Computed values

When C7H13Cl2N in P212121 is calculated with PET-OMAD-S+D3(BJ) (machine-learned potential), the unit cell volume is 813.1 Å³, the number of atoms in the cell is 92 and the volume per atom is 8.838 Å³.
We ran r²SCAN on Ag4Cd3Sn in Pmma, #51 and found that its unit cell volume is 311.2 Å³, its number of atoms in the cell is 16 and its volume per atom is 19.45 Å³.
When Pb3ZnSTe3 in Amm2, #38 is calculated with MS1, the unit cell volume is 511.6 Å³ and the number of atoms in the cell is 16.
When Nb3Mo in Fm-3m, #225 is calculated with r²SCAN, the unit cell volume is 276.3 Å³, the number of formula units Z is 4 and the volume per atom is 17.27 Å³.
When CaHfS3 in P3m1, #156 is calculated with PBEsol, the unit cell volume is 106.8 Å³ and the number of formula units Z is 1.
When Ba4SeSH4 in Cmmm, #65 is calculated with r²SCAN, the unit cell volume (20 atoms) is 472.9 Å³ and the volume per atom is 23.65 Å³.
When Mn6Co5Ga in Cmmm, #65 is calculated with r²SCAN, the unit cell volume is 294.7 Å³ and the number of formula units Z is 2.
We ran r²SCAN on CoAl6Ge2 in P-62m, #189 and found that its unit cell volume (Z = 1) is 141.8 Å³ and its volume per atom is 15.75 Å³.
We ran r2SCAN+rVV10 on NaInSi2O6 clinopyroxene and found that its unit cell volume is 460.4 Å³, its number of atoms in the cell is 40 and its volume per atom is 11.51 Å³.
We ran r²SCAN on Gd2HfO5 in Cmcm, #63 and found that its unit cell volume is 512.6 Å³ and its number of atoms in the cell is 32.
We ran PET-OMAD-S (machine-learned potential) on BaAl2Ga2O7 in P63/m, #176 and found that its unit cell volume is 294.1 Å³ and its number of atoms in the cell is 24.
When Si6SnGe5 in P31m, #157 is calculated with PBEsol, the unit cell volume is 264.8 Å³ and the number of atoms in the cell is 12.
We ran vdW-DF3-opt2 on CsAuS in Cmcm and found that its unit cell volume (Z = 4) is 390.3 Å³ and its volume per atom is 32.53 Å³.
When LiBiCoF6 in P-31c, #163 is calculated with r2SCAN+U, the unit cell volume (Z = 2) is 233.1 Å³.
When ZnFeF5 in P-1, #2 is calculated with PBE+U, the unit cell volume is 192.6 Å³ and the number of formula units Z is 2.
We ran MACE-MPA-0 (machine-learned potential) on Rb2TeCl3Br3 in R3m, #160 and found that its unit cell volume (hexagonal axes, 27 atoms) is 977.2 Å³.
When V2Ni3Pd in Pmm2, #25 is calculated with r²SCAN, the unit cell volume (Z = 1) is 71.52 Å³.
When MnSe2 in P63/mmc, #194 is calculated with rVV10 (remark: not the ground state; doubtful: it relaxed to a cell whose proportions differ from the given one's by over 8%), the unit cell volume is 117.9 Å³ and the number of atoms in the cell is 6.
When Sc4Ni2CuZn in R-3m, #166 is calculated with r²SCAN, the unit cell volume (hexagonal axes, Z = 3) is 398.2 Å³ and the volume per atom is 16.59 Å³.
We ran r²SCAN on Zn2SbTi3O8 in R-3m, #166 and found that its unit cell volume (hexagonal axes, 42 atoms) is 482.9 Å³ and its volume per atom is 11.50 Å³.
When TaW4Mo in P21/m, #11 is calculated with r²SCAN, the unit cell volume (12 atoms) is 193.8 Å³.
When Ni5Pd2 in Ibam is calculated with r²SCAN, the unit cell volume is 340.8 Å³ and the number of formula units Z is 4.
We ran PBEsol on Al2VO4(PO4) in P1, #1 and found that its unit cell volume (12 atoms) is 181.6 Å³ and its volume per atom is 15.13 Å³.
When La3Cu4Al4 in I-43m, #217 is calculated with r²SCAN, the unit cell volume is 448.9 Å³, the number of formula units Z is 2 and the volume per atom is 20.40 Å³.